Q: What does r2SCAN+rVV10 with HSE06 band edges give for arsenic at the phosphorus position (As_P) in Ba3SnP3 in No. 14 (site 4e at 0.34 0.03 0.08, in the growth that favours it most)?
A: The defect formation energy E^f for a mid-gap Fermi level is 0.07 eV.

Q: What does DFT-r2SCAN give for V2MoPt in No. 123?
A: The real part ε1 of the complex permittivity for 633 nm light is -7.5 and the imaginary permittivity ε″ at 633 nm is 35.

Q: What does r2SCAN+U give for α-sodium manganese dioxide in No. 12?
A: The electron effective mass along b is 0.78 mₑ, the electron effective mass at 17° from c* is 5.2 mₑ and the conduction-band effective mass at 17° from the a axis is 13 mₑ.

Q: What does DFT-HSE06 give for fluorine at the selenium position (F_Se) in Cu2CdGeTe2Se2 in No. 5?
A: The transition level ε(+1/−1) measured from the VBM is 0.55 eV and the transition level ε(+1/−1) measured down from the CBM is 0.24 eV.

Q: What does r2SCAN+rVV10 with HSE06 band edges give for Pm-3n Nb3Sn(110) on Fm-3m HfO2(110), fit 2 (remark: this method failed a lab check: a barrier's change between two metals on one substrate)?
A: The n-type Schottky barrier is 1.13 eV and the p-type Schottky barrier is 4.30 eV.

Task: estimate the DFT-r2SCAN result for Sc2Si in No. 62 (remark: metallic, and in good metals electrons carry most of the heat).
Answer: bulk modulus divided by modulus of rigidity 1.69, longitudinal wave velocity 6.88 km s⁻¹, shear sound velocity 3.96 km s⁻¹, average sound velocity 4.39 km s⁻¹, TD 478 K and minimal lattice thermal conductivity (k_min) 1.1 W m-1 K-1

Q: What does v2-sregTM give for neutral antisite tantalum on the hafnium sublattice (Ta_Hf) (site 2 of 2) in a sheet of Hf3TaSe8 (36-atom cell)?
A: The density of states N(E) averaged over approximately EF ± 0.4 eV is 0.293 states/eV per atom.

Task: estimate the PET-OMAD-S (machine-learned potential) result for CdMg5S5Se in No. 156.
Answer: softest optical mode frequency at q = 0 (negative if unstable) 30.06 1/cm

Q: What does r2SCAN + spin-orbit coupling give for HfMn3Rh4 in No. 229?
A: The μ_orb of Hf (spins ∥ a) is -0.015 μB, the μ_orb of Mn (spins ∥ a) is 0.010 μB and the μ_orb of Rh (spins ∥ a) is 0.016 μB.

Q: What does SevenNet-l3i5 (machine-learned potential) give for CaCd4Se4Te in No. 8?
A: The formation energy per atom is -0.74 eV atom⁻¹.

Task: estimate the r2SCAN+U result for GaCrF6 in R-3 (at 600 K).
Answer: lattice contribution to the thermal conductivity parallel to a 5.4 W m-1 K-1, κL along b 5.4 W m-1 K-1 and lattice thermal conductivity along [001] 8.1 W m-1 K-1

Q: What does DFT-r2SCAN give for Zr2Ni9Zn in No. 123?
A: The B0 is 188 GPa.

Task: estimate the r2SCAN-L result for Ca2Pd2Cd in No. 71.
Answer: formation energy per atom -0.65 eV atom⁻¹

Q: What does DFT-r2SCAN give for Au3Cd in No. 221?
A: The main component Vzz of the EFG tensor at Cd is 0.00 ×10²¹ V/m².

Task: estimate the HSEsol result for vanadium at the copper position in chalcopyrite copper gallium telluride (1 in 10).
Answer: calculated energy gap between occupied and unoccupied states 0.680 eV, total magnetic moment per cell 4 μB and largest on-site spin moment 3.033 μB

Task: estimate the r2SCAN+U result for Cs3MoF8 in No. 36.
Answer: onset of opposite-spin states below the top of the valence band 0.65 eV and fully spin-polarised energy range at the bottom of the conduction band 0.63 eV